We ran r2SCAN + SOC on electrons in Bi(HSeO3)(SeO3) [Cc] and found that its maximum power factor divided by relaxation time at room temperature is 7.4 ×10¹⁰ W/(m K² s), its maximum power factor divided by relaxation time at 600 K is 14 ×10¹⁰ W/(m K² s) and its maximum power factor divided by relaxation time at 900 K is 18 ×10¹⁰ W/(m K² s).

When La7Co2Zn2 [Cmmm] is calculated with DFT-r2SCAN, the average partial charge on lanthanum by Bader partitioning is 0.85 e, the average partial charge on cobalt by Bader partitioning is -1.70 e and the average partial charge on zinc by Bader partitioning is -1.27 e.

When the Ta self-interstitial in aluminum orthotantalate [Pbcn] is calculated with r2SCAN with HSE06 band edges (remark: further charges may be stable), the ε(-/0) − Ev is 4.09 eV and the Ec − ε(-/0) is 0.87 eV.

When AgRuLa5 [C2/c] is calculated with DFT-r2SCAN, the dNN(La–Ru) is 2.65 Å and the dNN(La–Ag) is 3.06 Å.

We ran SevenNet-0 (machine-learned potential) on Fe2Ge4SeTe5 [C2/m] and found that its bulk modulus K is 54 GPa.

When WCe4O10 [I4/m] is calculated with r2SCAN+U shifted to the HSE06 gap, the calculated energy difference ΔE (absorption onset minus band gap) is 0.19 eV, the photon energy hν at the 10 per micron onset of direct absorption is 2.82 eV, the absorption coefficient at 589 nm from direct transitions is 7.2 per μm and the limiting efficiency of a 0.5-micrometre-thick solar cell based on the direct absorption spectrum is 24.9 %.

We ran DFT-r2SCAN on Hf3Zn3C [Fd-3m] (remark: without LO-TO splitting) and found that its highest Γ-point phonon frequency is 595 cm^-1.

We ran DFT-r2SCAN on ScYO4 [Cm] (biaxial ε∥ = +0.5%, (001) plane) and found that its volume is 12 Å³ per atom.

We ran DFT-HSE06 on Ru2Ge3(1 0 0) [P-4c2] (Ge termination above 2 Ru, from the bulk band edges) and found that its VBM depth below vacuum is 4.5 eV.

When C18H12Br2 [P21/c] is calculated with r2SCAN+rVV10, the modulus of rigidity is 5.0 GPa, the Young's modulus of elasticity is 13.4 GPa, the Poisson ratio is 0.33, the calculated density is 1.90 g/cm^3, the bulk modulus of elasticity is 13.1 GPa and the universal anisotropy factor AU is 6.2.

We ran DD-RSH-CAM on gamma-magnesium orthogermanate (5 GPa) and found that its calculated band-gap energy is 7.5 eV. Experiment gives Mg2GeO4 (spinel, Fd-3m) an optical gap of 5.1 eV (film, spectroscopic ellipsometry).

When MgAg2SiO4 [I-42m] is calculated with DFT-r2SCAN, the calculated density is 5.356 g/cm^3, the mean nearest-neighbour (NN) spacing is 1.860 Å, the cell parameter a is 4.371 Å, the length of lattice vector c is 10.78 Å and the mean distance between the magnesium site and the 4 closest atoms is 1.967 Å.